DFT results

| compound | symmetry | theory | result |
|---|---|---|---|
| Pb(OH)2·H2O | P2_1 | r2SCAN+rVV10 | unit cell volume 162.1 Å³; number of atoms in the cell 16; volume per atom 10.13 Å³ |
| Mg2SiO4 | P-3m1 | DFT-PBEsol | unit cell volume (14 atoms) 146.7 Å³ |
| NdCrO3 | Pnma | DFT (r2SCAN) | unit cell volume (Z = 4) 230.0 Å³ |
| NaAg3ZrSe4 | P-43m | PET-OMAD-S (machine-learned potential) | unit cell volume 241.8 Å³; number of atoms in the cell 9 |